Computed values

- cubic Co32 Fe16 Si15 in Im-3m: r2SCAN shear modulus 121 GPa, elastic modulus (E) 309 GPa
- YGeAsO6 in P-31c: r2SCAN shear modulus 92 GPa, elastic modulus (E) 236 GPa
- monoclinic La6 Mg1 Ru2 in C2/m: r2SCAN shear modulus 17.1 GPa, elastic modulus (E) 44.3 GPa, Poisson's ratio 0.29, volumetric mass density 6.60 g/cm3, bulk modulus of elasticity 35.0 GPa, universal anisotropy factor AU 2.2
- tetragonal ThSiO4 (thorium orthosilicate) in I41/amd: r2SCAN shear modulus 60.8 GPa, elastic modulus (E) 164 GPa, Poisson's ratio 0.35, volumetric mass density 6.65 g/cm3, bulk modulus of elasticity 173 GPa, universal anisotropy factor AU 3.8 [measured: density 6.7 g/cm³ (tetragonal, 298 K)]
- BaVOF4 in Pca21: r²SCAN+U shear modulus 26.0 GPa, elastic modulus (E) 67.9 GPa, Poisson's ratio 0.31, volumetric mass density 4.81 g/cm3, bulk modulus of elasticity 55.0 GPa, universal anisotropy factor AU 1.0
- TlCuMoSe2S2 in C2: r2SCAN shear modulus 11 GPa, elastic modulus (E) 25 GPa
- trigonal Ca1 Cd4 S5 in P3m1: r2SCAN shear modulus 11 GPa, elastic modulus (E) 32 GPa
- triclinic Mn2 O24 P6 Sb1 V3 in P1: r²SCAN+U shear modulus 53.7 GPa, elastic modulus (E) 143 GPa, Poisson's ratio 0.33, volumetric mass density 3.53 g/cm3, bulk modulus of elasticity 140 GPa, universal anisotropy factor AU 0.28
- Ti8C5 in R-3m: r2SCAN shear modulus 123 GPa, elastic modulus (E) 301 GPa, Poisson's ratio 0.22, volumetric mass density 4.58 g/cm3, bulk modulus of elasticity 179 GPa, universal anisotropy factor AU 0.19
- monoclinic Bi1 Ca2 O6 Rh1 in P21/c: r2SCAN shear modulus 65.1 GPa, elastic modulus (E) 170 GPa, Poisson's ratio 0.31, volumetric mass density 6.49 g/cm3, bulk modulus of elasticity 147 GPa, universal anisotropy factor AU 0.32
- TiNbO4 in Pc: r²SCAN+U shear modulus 74 GPa, elastic modulus (E) 197 GPa
- Sn(PO4)Cl in C2/c: r2SCAN shear modulus 33 GPa, elastic modulus (E) 87 GPa
- tetragonal Ba1 Mg1 Pd1 in P4/nmm: PBEsol shear modulus 15 GPa, elastic modulus (E) 37 GPa
- rhombohedral Sr1 Zn1 in R-3m: r²SCAN+rVV10 shear modulus 8.4 GPa, elastic modulus (E) 22.3 GPa, Poisson's ratio 0.33, volumetric mass density 3.75 g/cm3, bulk modulus of elasticity 19.7 GPa, universal anisotropy factor AU 1.4
- tetragonal Ca1 Co2 Si2 in I4/mmm: r2SCAN shear modulus 90 GPa, elastic modulus (E) 217 GPa
- BaAuO2 in C2/m: r2SCAN shear modulus 26 GPa, elastic modulus (E) 71 GPa
- tetragonal As1 Sn4 Te3 in P4/mmm: r²SCAN+rVV10 shear modulus 22.7 GPa, elastic modulus (E) 59.3 GPa, Poisson's ratio 0.31, volumetric mass density 6.57 g/cm3, bulk modulus of elasticity 50.6 GPa, universal anisotropy factor AU 2.7
- rhombohedral Au2 C2 Hf2 Ti1 in R-3m: r2SCAN shear modulus 89 GPa, elastic modulus (E) 227 GPa
- tetragonal N2 Ti1 V1 in I41/amd: r2SCAN shear modulus 184 GPa, elastic modulus (E) 451 GPa
- Ba5Pt2O9 in P321: r2SCAN shear modulus 35.1 GPa, elastic modulus (E) 92.7 GPa, Poisson's ratio 0.32, volumetric mass density 7.58 g/cm3, bulk modulus of elasticity 84.8 GPa, universal anisotropy factor AU 0.39
- orthorhombic Au1 La4 Pd3 in Pmm2: r2SCAN shear modulus 16.3 GPa, elastic modulus (E) 45.4 GPa, Poisson's ratio 0.39, volumetric mass density 8.49 g/cm3, bulk modulus of elasticity 69.8 GPa, universal anisotropy factor AU 0.73
- FeNi9Zn2 in P4/mmm: r2SCAN shear modulus 86.3 GPa, elastic modulus (E) 226 GPa, Poisson's ratio 0.31, volumetric mass density 9.03 g/cm3, bulk modulus of elasticity 197 GPa, universal anisotropy factor AU 1.4
- rhombohedral B2 Ca1 O6 Ti1 in R-3: r2SCAN shear modulus 66 GPa, elastic modulus (E) 169 GPa
- hexagonal Au2 Mg3 Rh1 Y3 in P-62m: r2SCAN shear modulus 19.9 GPa, elastic modulus (E) 55.0 GPa, Poisson's ratio 0.38, volumetric mass density 6.99 g/cm3, bulk modulus of elasticity 78.0 GPa, universal anisotropy factor AU 0.66